Simulation summary

Crystal	Space group	Theory	Result
C11H11ClN5O7Re	#2	r2SCAN+rVV10	electron occupation of the 5d subshell per rhenium atom 5.8; Re 5d-band center vs. VBM (occupied states) -2.28 eV; electron occupation of the 2p subshell per carbon atom 2.6; C 2p-band center vs. VBM (occupied states) -5.09 eV; electron occupation of the 2p subshell per oxygen atom 4.6; O 2p-band center vs. VBM (occupied states) -4.54 eV
KCuHfTeSe2	P21/m	r2SCAN+rVV10	electron occupation of the 3p subshell per potassium atom 6.0; K 3p-band center vs. EF (occupied states) -14.95 eV; electron occupation of the 3d subshell per copper atom 9.8; Cu 3d-band center vs. EF (occupied states) -2.99 eV; electron occupation of the 5d subshell per hafnium atom 2.7; electron occupation of the 5s subshell per tellurium atom 1.8
NbCrNi6	Pmm2	DFT-r2SCAN	electron occupation of the 4d subshell per niobium atom 4.4; Nb 4d-band center vs. EF (occupied states) -3.33 eV; electron occupation of the 3d subshell per chromium atom 5.1; Cr 3d-band center vs. EF (occupied states) -2.34 eV; electron occupation of the 3d subshell per nickel atom 8.8; Ni 3d-band center vs. EF (occupied states) -2.13 eV
ordered Ba0.25Ca0.75F2	#221	DFT-r2SCAN	electron occupation of the 5p subshell per barium atom 5.9; Ba 5p-band center vs. VBM (occupied states) -8.07 eV; electron occupation of the 2p subshell per fluorine atom 5.8; F 2p-band center vs. VBM (occupied states) -1.31 eV
K2Bi2O5	#1	DFT-r2SCAN	electron occupation of the 3p subshell per potassium atom 6.0; K 3p-band center vs. VBM (occupied states) -11.79 eV; electron occupation of the 6s subshell per bismuth atom 1.3; Bi 6s-band center vs. VBM (occupied states) -8.41 eV; electron occupation of the 6p subshell per bismuth atom 1.3; Bi 6p-band center vs. VBM (occupied states) -3.06 eV
CaGa2S4	Fddd	DFT-r2SCAN	electron occupation of the 4s subshell per gallium atom 0.9; Ga 4s-band center vs. VBM (occupied states) -7.15 eV; electron occupation of the 4p subshell per gallium atom 1.7; electron occupation of the 3p subshell per sulfur atom 4.8; S 3p-band center vs. VBM (occupied states) -1.99 eV
LaSbSe	#129	r2SCAN+rVV10	electron occupation of the 5d subshell per lanthanum atom 1.9; electron occupation of the 4f subshell per lanthanum atom 0.2; La 4f-band center vs. EF (occupied states) -1.74 eV; electron occupation of the 5s subshell per antimony atom 1.6; Sb 5s-band center vs. EF (occupied states) -9.04 eV; electron occupation of the 5p subshell per antimony atom 3.3
Y4Ta2Al3C3	#15	DFT-r2SCAN	electron occupation of the 2p subshell per carbon atom 3.3; C 2p-band center vs. EF (occupied states) -2.98 eV
Ti4AgGa5	#123	DFT-r2SCAN	electron occupation of the 4p subshell per gallium atom 2.4; Ga 4p-band center vs. EF (occupied states) -3.41 eV
Ba2Eu2BiAsO	#107	r2SCAN+rVV10	electron occupation of the 4p subshell per arsenic atom 4.4; As 4p-band center vs. EF (occupied states) -2.31 eV; electron occupation of the 2p subshell per oxygen atom 4.9; O 2p-band center vs. EF (occupied states) -4.45 eV
nitratine (NaNO3)	R-3c	DFT-r2SCAN	electron occupation of the 2p subshell per nitrogen atom 1.8; N 2p-band center vs. VBM (occupied states) -7.65 eV; electron occupation of the 2p subshell per oxygen atom 4.5; O 2p-band center vs. VBM (occupied states) -3.01 eV
MnGa2S4	#15	DFT-r2SCAN	electron occupation of the 3d subshell per manganese atom 5.3; Mn 3d-band center vs. VBM (occupied states) -2.84 eV; electron occupation of the 4s subshell per gallium atom 1.0; Ga 4s-band center vs. VBM (occupied states) -8.52 eV; electron occupation of the 4p subshell per gallium atom 1.7; electron occupation of the 3p subshell per sulfur atom 4.7
Ba3Cr2O8	#9	r2SCAN+U	electron occupation of the 5p subshell per barium atom 5.9; Ba 5p-band center vs. VBM (occupied states) -12.44 eV; electron occupation of the 3d subshell per chromium atom 3.9; Cr 3d-band center vs. VBM (occupied states) -5.03 eV; electron occupation of the 2p subshell per oxygen atom 4.9; O 2p-band center vs. VBM (occupied states) -4.02 eV
HfZrPdAg	#99	DFT-r2SCAN	electron occupation of the 5d subshell per hafnium atom 2.9; Hf 5d-band center vs. EF (occupied states) -1.92 eV; electron occupation of the 4d subshell per zirconium atom 3.1; Zr 4d-band center vs. EF (occupied states) -1.51 eV; electron occupation of the 4d subshell per palladium atom 9.3; Pd 4d-band center vs. EF (occupied states) -3.33 eV
MgV3O8	#15	r2SCAN+U	electron occupation of the 3d subshell per vanadium atom 2.9; V 3d-band center vs. VBM (occupied states) -4.39 eV; electron occupation of the 2p subshell per oxygen atom 4.8; O 2p-band center vs. VBM (occupied states) -3.73 eV
PtIn6Si2O9	#225	DFT-r2SCAN	electron occupation of the 5d subshell per platinum atom 8.9; Pt 5d-band center vs. VBM (occupied states) -2.45 eV; electron occupation of the 5s subshell per indium atom 1.0; In 5s-band center vs. VBM (occupied states) -3.96 eV; electron occupation of the 5p subshell per indium atom 1.1; In 5p-band center vs. VBM (occupied states) -3.38 eV
K2AgNbTe4	#70	r2SCAN+rVV10	electron occupation of the 3p subshell per potassium atom 6.0; K 3p-band center vs. VBM (occupied states) -14.09 eV; electron occupation of the 4d subshell per silver atom 9.8; Ag 4d-band center vs. VBM (occupied states) -4.16 eV; electron occupation of the 4d subshell per niobium atom 4.2; Nb 4d-band center vs. VBM (occupied states) -2.18 eV
Mg3Ru2IrSn3	#189	DFT-r2SCAN	electron occupation of the 5p subshell per tin atom 3.0; Sn 5p-band center vs. EF (occupied states) -3.50 eV
La2Ni3RuGa4	#115	DFT-r2SCAN	electron occupation of the 4d subshell per ruthenium atom 7.5; Ru 4d-band center vs. EF (occupied states) -2.01 eV; electron occupation of the 4s subshell per gallium atom 1.2; Ga 4s-band center vs. EF (occupied states) -6.59 eV; electron occupation of the 4p subshell per gallium atom 2.2; Ga 4p-band center vs. EF (occupied states) -2.77 eV
Sc3PtGa2	#123	DFT-r2SCAN	electron occupation of the 3d subshell per scandium atom 1.9; Sc 3d-band center vs. EF (occupied states) -2.40 eV; electron occupation of the 5d subshell per platinum atom 9.0; Pt 5d-band center vs. EF (occupied states) -3.90 eV; electron occupation of the 4s subshell per gallium atom 1.2; Ga 4s-band center vs. EF (occupied states) -6.78 eV
CuSbS2	#62	r2SCAN+rVV10	electron occupation of the 3d subshell per copper atom 9.7; Cu 3d-band center vs. VBM (occupied states) -2.07 eV; electron occupation of the 5s subshell per antimony atom 1.9; Sb 5s-band center vs. VBM (occupied states) -8.67 eV; electron occupation of the 5p subshell per antimony atom 2.3; electron occupation of the 3p subshell per sulfur atom 4.7
Pt2AuIn	#139	DFT-r2SCAN	electron occupation of the 5p subshell per indium atom 2.2; In 5p-band center vs. EF (occupied states) -4.52 eV
Sc4Mo2Sn3C3	#15	DFT-r2SCAN	electron occupation of the 5p subshell per tin atom 2.8; Sn 5p-band center vs. EF (occupied states) -3.18 eV; electron occupation of the 2p subshell per carbon atom 3.3; C 2p-band center vs. EF (occupied states) -3.59 eV
Ir3AuBi8	#148	r2SCAN+rVV10	electron occupation of the 5d subshell per iridium atom 8.2; Ir 5d-band center vs. EF (occupied states) -2.40 eV; electron occupation of the 5d subshell per gold atom 9.6; Au 5d-band center vs. EF (occupied states) -4.83 eV; electron occupation of the 6s subshell per bismuth atom 1.8; Bi 6s-band center vs. EF (occupied states) -10.93 eV
Ba2Au4GaSn3	#115	DFT-r2SCAN	electron occupation of the 5p subshell per barium atom 6.0; Ba 5p-band center vs. EF (occupied states) -13.62 eV; electron occupation of the 5d subshell per gold atom 9.7; Au 5d-band center vs. EF (occupied states) -4.82 eV; electron occupation of the 4s subshell per gallium atom 1.5; Ga 4s-band center vs. EF (occupied states) -5.74 eV
ordered LaPt2In0.5Ga1.5	#115	DFT-r2SCAN	electron occupation of the 4p subshell per gallium atom 2.1; Ga 4p-band center vs. EF (occupied states) -3.25 eV
Y2W2O7	#12	r2SCAN+U	electron occupation of the 4d subshell per yttrium atom 1.1; Y 4d-band center vs. VBM (occupied states) -5.01 eV; electron occupation of the 5d subshell per tungsten atom 3.6; W 5d-band center vs. VBM (occupied states) -4.04 eV; electron occupation of the 2p subshell per oxygen atom 5.0; O 2p-band center vs. VBM (occupied states) -4.62 eV
YCu2Au4Al	#166	DFT-r2SCAN	electron occupation of the 3p subshell per aluminum atom 2.6; Al 3p-band center vs. EF (occupied states) -4.72 eV
LaNiZn	C2/m	DFT-r2SCAN	electron occupation of the 3d subshell per zinc atom 9.9; Zn 3d-band center vs. EF (occupied states) -7.18 eV
TlCd(NO2)3	#146	DFT-r2SCAN	electron occupation of the 2p subshell per nitrogen atom 2.6; N 2p-band center vs. VBM (occupied states) -6.68 eV; electron occupation of the 2p subshell per oxygen atom 4.5; O 2p-band center vs. VBM (occupied states) -4.29 eV
Co2Pd6Cu	#187	DFT-r2SCAN	electron occupation of the 3d subshell per cobalt atom 7.6; Co 3d-band center vs. EF (occupied states) -2.92 eV; electron occupation of the 4d subshell per palladium atom 9.3; Pd 4d-band center vs. EF (occupied states) -2.87 eV; electron occupation of the 3d subshell per copper atom 9.8; Cu 3d-band center vs. EF (occupied states) -2.07 eV
La2PdPt3Al4	#115	DFT-r2SCAN	electron occupation of the 5d subshell per platinum atom 9.0; Pt 5d-band center vs. EF (occupied states) -3.78 eV; electron occupation of the 3p subshell per aluminum atom 2.1; Al 3p-band center vs. EF (occupied states) -3.09 eV